Simulation summary

crystal  space group  case  method  remark  magnetization M [μ_B/atom]  observed
Ca2RuC18H18Br6  P-3  -  r2SCAN+rVV10  -  0.00  -
TiU2Se6  C2/m, #12  -  r2SCAN+rVV10  -  0.00  -
Mg2VI6  P-31m  -  vdW-DF2  -  0.33  -
L12 AlNi3  -  -  r2SCAN0  -  0.32  saturation moment per atom 0.0563 μB (magnetization measurement)
InCo3N  Pm-3m, #221  -  DFT-r2SCAN  -  0.66  -
SbRuF6  R-3, #148  -  DFT-HSE06  doubtful: it relaxed to a cell whose proportions differ from the given one's by over 8%  0.12  -
Al9Fe2Ba  P6/mmm, #191  -  DFT-r2SCAN  -  0.00  -
C12H11Cl3CoN6  P-1, #2  -  r2SCAN+rVV10  -  0.09  -
Be8WSi7As12P4  P1, #1  -  DFT-r2SCAN  the magnetic order is undecided  0.06  -
Li2WF6  P-31m  -  r2SCAN+U  the magnetic order is undecided  0.22  -
CoZnSe2  P-4m2, #115  -  DFT-r2SCAN  -  0.00  -
Cr4UC4  I4/m, #87  -  DFT-r2SCAN  -  0.00  -
WSrSiN4  P6_3, #173  -  DFT-r2SCAN  -  0.00  -
Ni16Nb6Si7 G phase  -  -  DFT-r2SCAN  -  0.00  -
Mo4SnZn3O16  Cm, #8  -  DFT-r2SCAN  -  0.00  -
1T'-TaTe2  C2/m, #12  -  vdW-DF3-opt2  -  0.00  -
Sn2VNb4  R-3m, #166  -  DFT-r2SCAN  -  0.18  -
Sr2Ag2CoO2S2  I4/mmm  -  DFT-PBEsol  -  0.25  -
beta-GaSe  -  -  HSE06+D3  -  0.00  -
Bi2AsS  R-3m  -  r2SCAN+rVV10  -  0.00  -
VCoO3  P-1, #2  -  r2SCAN+U  -  0.00  -
Ni2CuSe4  Fd-3m, #227  -  DFT-r2SCAN  -  0.17  -
Zr3O5(O2)  P21/c  -  r2SCAN+rVV10  -  0.00  -
Ga2CuPd4Cr  P4/mmm, #123  -  DFT-r2SCAN  -  0.56  -
Ce2S2Te  P-3m1, #164  -  WC  -  0.40  -
NbTiCrN3  I4mm, #107  -  DFT-r2SCAN  not the ground state  0.45  -
V6WMn2  C2/m  -  DFT-r2SCAN  -  0.00  -
Cd2CaO3  Immm, #71  -  DFT-r2SCAN  -  0.00  -
ZrP2S6  C2/m, #12  -  r2SCAN+rVV10  -  0.00  -
SnNiMn (11-20)  P6_3/mmc, #194  6.5 Å thick  DFT-PBEsol  -  1.19  -
CrRbSe2  R3m, #160  -  PBEsol+U+SOC  -  0.75  -
RuOBrCl  Imm2, #44  -  r2SCAN+rVV10  -  0.00  -